## Ca3Ru2O7(001) slab (P2/c), terminated by O (out of CaO) over Ca (out of CaO), O, RuO, CaO, RuO, O, CaO, CaO and O
r2SCAN meta-GGA results
surface energy: 1.44 J/m²

## Zr4O(10-14) slab (R-3)
r²SCAN+rVV10 results
surface energy: 2.22 J/m²

## SrAuAs (P63/mmc), (10-13) surface
r2SCAN meta-GGA results
surface energy: 0.80 J/m²

## Ir5Pt (Cmmm), (010) surface, 5.8 Å film
r2SCAN meta-GGA results
surface energy: 3.28 J/m²